Simulation summary

| compound | symmetry | functional | result |
|---|---|---|---|
| monoclinic CoAu2F8 | P2_1/c, #14 | PBE+U | volume of the conventional unit cell (22 atoms) 340.1 Å³ |
| rhombohedral Mg2Zn5S5Te2 | R3m, #160 | DFT-PBEsol | unit cell volume (hexagonal axes, 42 atoms) 948.3 Å³ |
| Na8O(PO4)2 | R-3 | DFT-r2SCAN | conventional cell volume (hexagonal axes) 801.4 Å³; number of atoms in the cell 57 |
| monoclinic La4N2SSe2 | C2/m, #12 | DFT-r2SCAN | unit cell volume (Z = 2) 443.0 Å³ |